Calculated properties

IrMo3 in Pm-3n (uniaxial strain ε = +1% along [111]) was studied in mBEEF, where its average volume per atom equals 15.0 Å³/atom.
Within PET-OMat-S (machine-learned potential), ordered Sn0.1Si0.3Ge0.6 in Cm (remark: without LO-TO splitting) is found to have a highest optical phonon frequency at Γ of 381 cm^-1.
RuCoVMg in F-43m was studied in r2SCAN, where its V 3d orbital occupancy per atom equals 3.9, its vanadium 3d band centre (filled states only, Fermi level at zero) equals -2.30 eV, its Co 3d orbital occupancy per atom equals 7.9, its cobalt 3d band centre (filled states only, Fermi level at zero) equals -1.88 eV, its Ru 4d orbital occupancy per atom equals 7.7 and its ruthenium 4d band centre (filled states only, Fermi level at zero) equals -2.65 eV.
Within r2SCAN, Y4SiCSb in Cmcm is found to have an avg. Bader charge (Y) of 1.65 e, an avg. Bader charge (Si) of -2.28 e, an avg. Bader charge (C) of -2.29 e and an avg. Bader charge (Sb) of -2.01 e.
Within r2SCAN, Ir3Pu5 in I4/mcm is found to have a σ_abs/V for a small spherical nanoparticle in water at λ = 400–700 nm of 12 μm²/μm³ and a σ_abs/V for a small spherical nanoparticle in water at λ = 700–1350 nm of 3.6 μm²/μm³.
HoGaO3 in Pnma (at 600 K) was studied in r2SCAN, where its median heat-carrier MFP equals 21 nm, its κ-weighted median phonon speed equals 2.9 km s⁻¹ and its median lifetime of heat-carrying phonons equals 6.0 ps.
Within r2SCAN with HSE06 band edges, P on the Al site in Al2InP3 in Cc (Wyckoff position 4a at (0.0, 0.42, 1), chemical potentials most favourable to the defect) is found to have a charge-state +2 formation energy (E_F at the VB maximum) of -0.62 eV, a charge-state +1 formation energy (E_F at the VB maximum) of 0.62 eV, a charge-state 0 formation energy (E_F at the VB maximum) of 2.10 eV, a charge-state -1 formation energy (E_F at the VB maximum) of 4.26 eV and a charge-state -2 formation energy (E_F at the VB maximum) of 6.83 eV.
Within SCAN+rVV10, CuMnSe2 in P-4m2 is found to have a formation energy of -0.46 eV/atom.
Within r2SCAN+rVV10, Na2S(111)/Bi2Se3(0001) is found to have a work of separation of 0.250 J/m^2, a shortest film–substrate distance of 2.94 angstrom and a potential step due to the interface dipole of -0.723 eV.
Cs2GeTe4 in Pnma was studied in r2SCAN+rVV10, where its electron DOS effective mass equals 0.80 mₑ, its CB effective density of states at 300 K equals 1.8e+19 cm⁻³, its ΔE to next CB equals 0.35 eV, its hole effective mass equals 1.3 mₑ, its effective hole mass for density of states calculations equals 2.3 mₑ and its valence band effective density of states N_v at 300 K equals 8.7e+19 cm⁻³.
CrMoP2 in P63/mmc was studied in r2SCAN, where its (ρλ)_max (worst transport axis) equals 45.6 ×10⁻¹⁶ Ω m².
α-cristobalite GeO2(101) surface (8.2 Å slab) was studied in PBEsol, where its valence band maximum below the vacuum level equals 8.51 eV.
Within PBEsol, Co2N in Pnnm (biaxial ε_∥ = +1.6%, (001) plane) is found to have a calculated bandgap of 0.00 eV.
Within r2SCAN, PtPdMg2 in Fm-3m is found to have an average volume per atom of 15.6 Å³/atom.
SnAuLaCa in F-43m was studied in r2SCAN (remark: metallic, and in good metals electrons carry most of the heat), where its B/G ratio equals 2.30, its compressional wave velocity equals 3.45 km s⁻¹, its transverse acoustic velocity equals 1.81 km s⁻¹, its average sound speed v_avg equals 2.03 km s⁻¹, its θ_D equals 199 K and its minimum lattice thermal conductivity κ_min equals 0.43 W m⁻¹ K⁻¹.
FeIr8 in I4/mmm (+3% biaxial strain in the (001) plane) was studied in r2SCAN+rVV10, where its net magnetization equals 0.22 μB/atom.